{"compound": "beta-sodium borohydride", "space_group": "P42/nmc, tetragonal", "system": "H vacancy (V_H)", "method": "r²SCAN with HSE06 band edges", "(+/0) donor level above the valence band [eV]": 4.01, "(+/0) donor level below the conduction band [eV]": 3.60, "(0/−) acceptor level above the valence band [eV]": 5.44}
{"compound": "SnSSe(001) slab", "space_group": "F-43m, cubic", "system": "10.6 Å slab", "method": "HISS", "surface electron affinity (EA) [eV]": 5.02}
{"compound": "Y4AuSeS2", "space_group": "P2/m, monoclinic", "method": "r²SCAN", "bare Drude plasma energy [eV]": 3.24, "minimum unscreened ħω_p over polarizations [eV]": 2.77, "lowest plasmon frequency [eV]": 12.77, "−ε′/ε″ (633 nm)": 0.17, "αs (opaque sample) [%]": 50, "daylight transmission at 10 nm thickness [%]": 46}
{"compound": "Na5TlF8(001) slab", "space_group": "Immm, orthorhombic", "method": "r²SCAN+rVV10", "VBM depth below vacuum (semi-local functional) [eV]": 7.63, "surface electron affinity Eea calculated with a semilocal XC functional [eV]": 3.56}
{"compound": "RbSnICl2", "space_group": "P21/m", "method": "r²SCAN+rVV10", "E(VB) − E(VB−1) [eV]": 0.00}
{"compound": "YMg(111) [Pm-3m] deposited on ZrO2(111) [Fm-3m]", "method": "r²SCAN+rVV10", "remark": "this method failed a lab check: work of separation", "interfacial work of separation [J/m^2]": 1.34}
{"compound": "Ti2ZnAl3", "space_group": "Cmmm, orthorhombic", "method": "r²SCAN", "volume per atom [Å^3/atom]": 15.5}
{"compound": "CrTiSbO6", "space_group": "P42nm", "method": "r²SCAN+U", "ΔHf [eV per atom]": -2.43}
{"compound": "HfOS (hafnium oxysulfide)", "space_group": "P4/nmm, tetragonal", "method": "r²SCAN shifted to the HSE06 gap", "static refractive index n(0)": 2.82, "optical dielectric constant": 7.95, "n(589 nm)": 2.99, "Δn (long-wavelength limit)": 0.051, "birefringence (λ = 589 nm)": 0.079, "optical absorption edge at 1 μm⁻¹ (direct transitions only) [eV]": 2.81}
{"compound": "KCO", "space_group": "I4/mmm, tetragonal", "method": "r²SCAN shifted to the HSE06 gap", "n(E ⊥ c) at 589 nm": 1.57, "index of refraction for c-polarized light (589 nm)": 1.99}
{"compound": "Sr5Au4Sn", "space_group": "P4/mmm, tetragonal", "method": "r²SCAN", "interband part of Im ε(ω) at a photon energy of 0.5 eV": 67, "interband part of Im ε(ω) at a photon energy of 0.75 eV": 21, "interband part of Im ε(ω) at a photon energy of 1 eV": 14, "interband part of Im ε(ω) at a photon energy of 1.25 eV": 12, "interband part of Im ε(ω) at a photon energy of 1.5 eV": 9.3, "interband part of Im ε(ω) at a photon energy of 2 eV": 4.9}
{"compound": "CoTi3S6", "space_group": "P-31c, trigonal", "method": "r²SCAN", "Co-site Vzz [×10²¹ V/m²]": 2.06, "EFG asymmetry (Co)": 0.15, "Co quadrupolar coupling constant CQ (absolute value) [MHz]": 20.9, "Co NQR frequency ν_NQR (highest line) [MHz]": 4.48, "S-site Vzz [×10²¹ V/m²]": 2.89, "EFG asymmetry (S)": 0.22}